DFT results

Li7Ti7Nb5O30 in P3, (10-11) surface by r2SCAN+rVV10 => surface semi-local DFT electron affinity (EA) 4.39 eV, surface semilocal ionization energy 7.38 eV
Y4MnS7 (yttrium manganese sulfide) in Cm, (101) face by r2SCAN+rVV10 => surface semi-local DFT electron affinity (EA) 5.22 eV, surface semilocal ionization energy 6.27 eV
Hg2CdS3 (mercury cadmium sulfide) in Cc, (010) face by r2SCAN+rVV10 => surface semi-local DFT electron affinity (EA) 5.69 eV, surface semilocal ionization energy 6.02 eV
SnSO4 in Pnma, (100) surface by r2SCAN+rVV10 (remark: about 1.7 eV less on a face of like energy; the crystal distorts in a learned potential) => surface semi-local DFT electron affinity (EA) 3.79 eV, surface semilocal ionization energy 8.25 eV